Simulation summary

Formula  Symmetry  Case  Theory  Result
Cs2TlIrCl6  Fm-3m  193Ir Mössbauer spectrum  r²SCAN+rVV10  chemical isomer shift of Ir relative to iridium metal -2.03 mm/s; QS(Ir) 0.00 mm/s
LaIrPtP2  P4/nmm  193Ir Mössbauer spectrum  DFT (r2SCAN)  chemical isomer shift of Ir relative to iridium metal 0.49 mm/s